r2SCAN meta-GGA gives Pd substituting for Co in SrLaCoH6 (space group F-43m) (1 in 8) an electronic density of states near the Fermi level (within about 0.4 eV) of 0.071 states/eV per atom, a spin polarisation of the electronic states near the Fermi level of 81.36 %, a net magnetic moment of the simulation cell (spin only) of 13 μB and a highest spin magnetic moment among all atomic sites of 1.435 μB.
r2SCAN+SOC gives monoclinic ordered Ba0.25Sr0.75ZnIn (space group Pm, #6) an electronic density of states near the Fermi level (within about 0.4 eV) of 0.503 states/eV per atom.
HSE06 hybrid DFT gives orthorhombic Ni2PdS4 (space group Cmmm, #65) an electronic density of states near the Fermi level (within about 0.4 eV) of 0.386 states/eV per atom and a highest zone-center phonon frequency of the computed cell of 359.8 cm-1.
DFT (PBEsol) gives an arsenic-for-silicon substitution (next to 1 Mo, 5 Si and 4 W) in orthorhombic ordered W0.75Mo0.25Si2 (space group Cmmm, #65) (sublattice concentration 1/16) an electronic density of states near the Fermi level (within about 0.4 eV) of 0.172 states/eV per atom.
r2SCAN meta-GGA predicts that a magnesium-for-gallium substitution (site 1 of 3) in rhombohedral FeGa (space group R-3m, #166) (sublattice concentration 1/13) has an electronic density of states near the Fermi level (within about 0.4 eV) of 0.457 states/eV per atom, a spin polarisation of the electronic states near the Fermi level of -56.73 %, a net magnetic moment of the simulation cell (spin only) of 31.81 μB and a highest spin magnetic moment among all atomic sites of 2.778 μB.
vdW-DF2 gives tetragonal Hf3Sc3Mn2Ru4 (space group I4/mmm, #139) an electronic density of states near the Fermi level (within about 0.4 eV) of 0.768 states/eV per atom, a spin polarisation of the electronic states near the Fermi level of -47.76 % and a highest spin magnetic moment among all atomic sites of 1.463 μB.
HSE06 hybrid DFT predicts that a neutral germanium self-interstitial in monoclinic Sn3Ge8C3 (space group Cm, #8) (42-site supercell) has an electronic density of states near the Fermi level (within about 0.4 eV) of 0.140 states/eV per atom.
LAK predicts that cubic Ni4InSb (space group F-43m, #216) (remark: doubtful: the average over energy may be far from the value at the Fermi level itself, and can even change the other way) has an electronic density of states near the Fermi level (within about 0.4 eV) of 0.692 states/eV per atom.
vdW-DF2 predicts that WZrMo2S8 (space group P-6m2) has an electronic density of states near the Fermi level (within about 0.4 eV) of 0.166 states/eV per atom.
MS-PBEl predicts that Ti substituting for Hf in HfPd5Al (space group P4/mmm) (12.5% Ti) has an electronic density of states near the Fermi level (within about 0.4 eV) of 0.235 states/eV per atom.
DFT (PBEsol) gives Au substituting for Pt in Pt2B (space group P63/mmc) (1 in 16) an electronic density of states near the Fermi level (within about 0.4 eV) of 0.471 states/eV per atom.
r2SCAN meta-GGA gives tetragonal Pt4CoNi (space group P4/nmm, #129) an electronic density of states near the Fermi level (within about 0.4 eV) of 0.871 states/eV per atom, a spin polarisation of the electronic states near the Fermi level of -53.22 % and a highest spin magnetic moment among all atomic sites of 2.260 μB.